With DFT (r2SCAN), we obtain for Pd12Te (space group P-1) an average Pd Bader charge of -0.04 e and an average Te Bader charge of 0.44 e.

With r²SCAN+rVV10, we obtain for P4/mmm NbIr(100) on Pm-3m ScPt(110) an interface separation energy of 3.91 J m⁻², a minimum atom–atom distance between film and substrate of 2.59 angstrom and a CPD of 0.82 eV.

With r²SCAN+U, we obtain for Co3SnO8 (space group P63mc) a calculated Eg^dir of 1.46 eV and a calculated E_gap with SO coupling of 1.45 eV.

Calculations on K3Cu3Nb2Se8 (space group C2/c) with hybrid DFT (HSE06) yield a calculated Eg^dir of 2.54 eV and a calculated E_gap with SO coupling of 2.42 eV.

With DFT (r2SCAN), we obtain for Sc3CrB7 (space group Cmcm) an average Sc Bader charge of 1.61 e, an average Cr Bader charge of 0.89 e and an average B Bader charge of -0.82 e.

With AM05, we obtain for a C(i)^{0} center in LaZrN2 (space group R-3m) (28-atom cell) a density of states within about 0.4 eV of the Fermi energy of 0.249 states/eV per atom.

Calculations on Sr8Rh3NbO16 (space group I-42m) with DFT (r2SCAN) yield a Sr-4d N(EF) per eV per Sr atom of 0.024, a Rh-4d N(EF) per eV per Rh atom of 1.20, a Nb-4d N(EF) per eV per Nb atom of 0.013 and an O-2p N(EF) per eV per O atom of 0.15.

Calculations on P-3m1 Sc2C(0001) on P63/mmc Sr(0001) with r²SCAN+rVV10 yield a minimum atom–atom distance between film and substrate of 3.48 angstrom and a CPD of 1.58 eV.